Simulation summary

Formula & Symmetry & Theory & Remark & Result \\
\hline
lithium thorium lead selenide Li$_{2}$ThPbSe$_{4}$ & #10 & r2SCAN+SOC & - & unit cell volume (Z = 1) 204.3 Å³; volume per atom 25.53 Å³ \\
Ge5OSe4 & Pnma & r2SCAN+rVV10 & - & unit cell volume 896.0 Å³; number of atoms in the cell 40 \\
calcite-type nickelous carbonate & - & BLYP & - & unit cell volume (hexagonal axes, 30 atoms) 287.4 Å³ \\
Sr2Zn & I4/mmm & LDA & - & unit cell volume 201.0 Å³; number of formula units Z 2; volume per atom 33.49 Å³ \\
ordered Cu$_{2}$Cd$_{0.5}$Zn$_{0.5}$SnS$_{4}$ & #111 & r2SCAN & - & unit cell volume 327.8 Å³; number of atoms in the cell 16 \\
TlCu2O4 & I41/a & PBE & - & unit cell volume 320.6 Å³; number of formula units Z 4 \\
dipotassium tetrafluoroberyllate (K$_{2}$BeF$_{4}$) & #216 & HSE06 & - & unit cell volume (28 atoms) 429.8 Å³ \\
Rb4K4Ag4AsP3 & Cm & HSE06 & - & unit cell volume 983.9 Å³; number of formula units Z 2 \\
platinum palladium ruthenium silicide PtPd$_{2}$RuSi$_{4}$ & #6 & PBE & - & unit cell volume (Z = 1) 117.8 Å³; volume per atom 14.73 Å³ \\
Rb2SiH6 & Fm-3m & OFR2 & - & unit cell volume 514.2 Å³; number of formula units Z 4; volume per atom 14.28 Å³ \\
Cd$_{5}$OS$_{4}$ & #119 & HSE06+D3 & - & unit cell volume (Z = 2) 448.2 Å³ \\
pyrochlore cadmium pyroantimonate & - & PET-OMat-S+D3(BJ) (machine-learned potential) & - & unit cell volume (88 atoms) 1118 Å³ \\
hcp aluminium & - & OFR2 & doubtful: the k-mesh, or the interpolation on it, may be too coarse & unit cell volume 31.87 Å³; number of atoms in the cell 2 \\
ordered In$_{1.5}$Ga$_{1.5}$NAs$_{2}$ & #6 & vdW-DF & - & unit cell volume 279.6 Å³; number of atoms in the cell 12 \\
calcium zinc oxide Ca$_{2}$ZnO$_{3}$ & #36 & rigid-ion Morse (force field) & - & unit cell volume 355.0 Å³; number of formula units Z 4; volume per atom 14.79 Å³ \\
MgInSiN$_{3}$ & #20 & r2SCAN & - & unit cell volume 289.7 Å³; number of atoms in the cell 24 \\